First-principles data

When Pm-3m MgAg(100) on Fm-3m LaBi(100) is calculated with r2SCAN+rVV10, the work of separation W_sep is 1.45 J m⁻², the shortest interatomic distance across the interface is 3.18 Å and the contact potential difference V_CPD is 0.404 eV.
We ran r²SCAN on V5Zn (Cmmm) and found that its average Bader volume per V atom is 13.0 Å3 and its average Bader volume per Zn atom is 14.8 Å3.
When PdTiF6 (Fm-3m) is calculated with r²SCAN, the theoretical density is 3.42 g/cm^3, the decomposition energy (negative if stable) is 18 meV atom⁻¹ and the cohesive energy per atom is 4.57 eV/atom.
We ran Stillinger-Weber (force field) on Zn5S4Se (R3m) (remark: without LO-TO splitting) and found that its ω_max(Γ) is 467 1/cm.
We ran r²SCAN on Ba2SnGe3 (Fmmm) and found that its bare conduction-electron plasma energy E_p is 3.80 eV, its lowest unscreened intraband plasma energy over electric-field directions is 2.66 eV, its lowest plasmon frequency is 11.02 eV, its solar energy absorption of an opaque layer is 51 %, its T_lum (film thickness 10 nm) is 41 % and its width of the hyperbolic region is 0.00 eV.
We ran r²SCAN on Pr3PdPt2Al3 (P-62m) and found that its compression modulus is 99 GPa.
We ran r²SCAN on CrMg6 (Fm-3m) (remark: not the ground state) and found that its theoretical density is 2.018 g/cm^3, its avg. NN distance r_NN is 3.064 Å, its a-axis lattice constant is 8.667 Å and its ⟨d_NN⟩ (Cr site, 12-fold coordination) is 3.064 Å.
When Ba3BeON2 (P4/mmm) is calculated with r²SCAN, the hull distance is 32 meV atom⁻¹, the cohesive energy per atom is 4.58 eV/atom and the theoretical density is 5.33 g/cm^3.
We ran HSE06+D3(BJ) on C10H16O5 (P1) (at 2 GPa) and found that its computed E_g (direct) is 7.495 eV.
We ran r²SCAN on Cu2AsS4 (I-42m) (remark: metallic, and in good metals electrons carry most of the heat) and found that its Pugh's ductility index (B/G) is 2.45, its longitudinal wave velocity is 4.15 km/s, its transverse sound velocity is 2.13 km/s, its mean acoustic wave velocity is 2.39 km/s, its Debye characteristic temperature is 262 K and its lower limit of lattice thermal conductivity is 0.64 W/m·K.
We ran r²SCAN on the (130) surface of SrMg5Si2 (Immm) and found that its E_vac − E_F is 3.52 eV.
We ran GGA-PBEsol on Sc2IrCo (P4/mmm) (P4/mmm ordering, 67% unlike pairs) and found that its computed E_g is 0.00 eV.
We ran r2SCAN+rVV10 on HgP2 (P-3m1) (remark: without LO-TO splitting) and found that its ω_max(Γ) is 540 1/cm.
When RbLaF4 (P4/mmm) is calculated with r²SCAN, the conduction-band effective mass is 6.90 m0.
We ran r²SCAN on CdZn3S3Te (P3m1) and found that its a-axis lattice constant is 3.979 Å, its lattice parameter c is 13.40 Å, its theoretical density is 4.809 g/cm^3 and its avg. NN distance r_NN is 2.414 Å.
When a neutral S vacancy in CdGaSbS (R3m) (S-rich) is calculated with r2SCAN+rVV10, the E_f (unrelaxed) is 3.74 eV and the change in net magnetic moment is 0.0 μ_B.
We ran r²SCAN on Ta3Al2 (P4132) and found that its imaginary part of the interband dielectric function at 0.5 eV is 69, its imaginary part of the interband dielectric function at 0.75 eV is 39, its imaginary part of the interband dielectric function at 1 eV is 35, its imaginary part of the interband dielectric function at 1.25 eV is 34, its imaginary part of the interband dielectric function at 1.5 eV is 32 and its imaginary part of the interband dielectric function at 2 eV is 29.
When Na2ScGaS4 (I-4) is calculated with PET-OMAD-S (machine-learned potential) (remark: without LO-TO splitting), the ω_max(Γ) is 361 1/cm.
When La3MnFeS7 (P63) is calculated with r²SCAN, the Pugh's ductility index (B/G) is 2.07, the longitudinal wave velocity is 4.67 km/s, the transverse sound velocity is 2.53 km/s, the mean acoustic wave velocity is 2.83 km/s, the Debye characteristic temperature is 296 K and the lower limit of lattice thermal conductivity is 0.67 W/m·K.
When SnPb3CGe3 (P3m1) is calculated with HSE, the V/N is 27.3 Å^3/atom.
We ran r2SCAN+rVV10 on Ho2V2O7 (Fd-3m) (remark: 4f moments left out) and found that its largest local moment is 0.83 μ_B, its spontaneous magnetization is 0.19 T and its FM stabilisation energy against the most favourable competing order is 9 meV per magnetic atom.
When SrAsH (P21/m) (under biaxial strain of +0.8% in the (010) plane) is calculated with PET-OMAD-S (machine-learned potential), the ΔE vs. the undeformed cell is 0.561 meV atom⁻¹ and the average in-plane stress (tensile positive) is 0.504 GPa.
We ran GGA-PBEsol on Ra3Sr3Se2O4 (P-1) and found that its wavenumber of the lowest-lying optical phonon at the Brillouin zone centre (negative if imaginary) is 45.42 1/cm, its ε_∞ (isotropic average) is 4.643 and its polarization-averaged long-wavelength refractive index is 2.155.
We ran r2SCAN+rVV10 on a film of Fm-3m tantalum carbide (100) on Pbcm thallium fluoride (001) (remark: this method failed a lab check: work of separation) and found that its work of separation W_sep is 0.88 J m⁻².